We ran r²SCAN+rVV10 on Zr₂PtSb₄ (P2₁/m, No. 11) and found that its cell volume V is 320.0 Å³, its number of formula units Z is 2 and its volume per atom is 22.86 Å³.
We ran r2SCAN on EuZnSbF (P4/nmm, No. 129) and found that its volume of the unit cell is 169.3 Å³, its number of formula units Z is 2 and its volume per atom is 21.16 Å³.
When GaBNP (P6̄m2, No. 187) is calculated with r²SCAN+D4, the conventional cell volume is 66.05 Å³, the number of atoms in the cell is 4 and the volume per atom is 16.51 Å³.
We ran PBE on TiFe (Pm-3m) and found that its unit-cell volume (Z = 1) is 25.78 Å³.